| Compound | Symmetry | Functional | Result |
|---|---|---|---|
| Zr2Ru | I4/mmm | SCAN | cell volume V (Z = 2) 113.5 Å³ |
| cubic ReO3 | Pm-3m | GGA-PBE | cell volume V (Z = 1) 53.80 Å³; volume per atom 13.45 Å³ |
| Cs2PdBi2 | Cmcm | r²SCAN | cell volume V (Z = 4) 898.8 Å³ |
| HfZrAu2Al2 | Amm2 | r2SCAN+D3(BJ) | cell volume V 218.3 Å³; number of formula units Z 2 |
| Cu2MgSiSe4 | Pmn21 | r2SCAN+rVV10 | cell volume V (Z = 2) 346.9 Å³; volume per atom 21.68 Å³ |
| In2B4As3Sb3 | P3m1 | DFT-LDA | cell volume V 237.9 Å³; number of atoms in the cell 12; volume per atom 19.82 Å³ |
| half-Heusler LiAlSn | F-43m | GGA-PBEsol | cell volume V 259.6 Å³; number of atoms in the cell 12 |
| As4S3 | R3m | r2SCAN+rVV10 | cell volume V (hexagonal axes) 543.5 Å³; number of formula units Z 3 |
| BeGa2Te4 | I-4 | r²SCAN | cell volume V 404.5 Å³; number of atoms in the cell 14 |
| NaTaS3 | Amm2 | GGA-PBEsol | cell volume V 220.3 Å³; number of formula units Z 2 |
| BaSrS2O6 | R-3 | r2SCAN+D4 | cell volume V (hexagonal axes) 503.1 Å³; number of atoms in the cell 30; volume per atom 16.77 Å³ |
| PbIn2SnO6 | R-3 | r²SCAN | cell volume V (hexagonal axes) 475.8 Å³; number of formula units Z 3 |
| La2MgO4 | Cmce | DFT-LDA | cell volume V (28 atoms) 366.5 Å³ |
| GeC7 | P-43m | GGA-PBEsol | cell volume V (Z = 1) 57.22 Å³ |
| GdPd2Si | Pnma | r²SCAN | cell volume V 284.9 Å³; number of formula units Z 4 |
| NaBa2TcH6 | Fm-3m | r²SCAN | cell volume V (40 atoms) 544.4 Å³ |
| Ca8BiSbTe4Br2 | C222 | r²SCAN | cell volume V (Z = 2) 1028 Å³ |
| La3Hf2N6 | I4/mmm | r²SCAN | cell volume V 352.2 Å³; number of formula units Z 2; volume per atom 16.01 Å³ |
| Rh4NiIrAl6 | I4/mmm | r²SCAN | cell volume V 313.5 Å³; number of atoms in the cell 24 |
| TiCrO4 | Cmmm | GGA-PBEsol | cell volume V 118.5 Å³; number of atoms in the cell 12 |
| Ta16B15 | Imm2 | r²SCAN | cell volume V 717.3 Å³; number of formula units Z 2 |
| Y2PdNiAl4 | Amm2 | r²SCAN | cell volume V (16 atoms) 295.3 Å³ |
| Pd9Pb | Cmmm | r²SCAN | cell volume V 313.6 Å³; number of atoms in the cell 20; volume per atom 15.68 Å³ |
| cubic Rb2S | - | rev-vdW-DF2 | cell volume V (Z = 4) 460.7 Å³ |